Within r2SCAN, La6Nd4Ir23 (R-3m) is found to have a unit cell volume (hexagonal axes) of 3711 Å³, a number of formula units Z of 6 and a volume per atom of 18.74 Å³.
In3Bi3S8 (R-3m, #166) was studied in PET-OMAD-S (machine-learned potential) (remark: doubtful: it relaxed to a cell whose proportions differ from the given one's by over 8%), where its unit cell volume (hexagonal axes, Z = 3) equals 1067 Å³.
ZrGeO4 (Cmmm) was studied in MACE-MPA-0 (machine-learned potential), where its unit cell volume equals 138.4 Å³, its number of atoms in the cell equals 12 and its volume per atom equals 11.53 Å³.
Within HSE06, In3BNP3 (Cm, #8) is found to have a unit cell volume of 309.3 Å³, a number of formula units Z of 2 and a volume per atom of 19.33 Å³.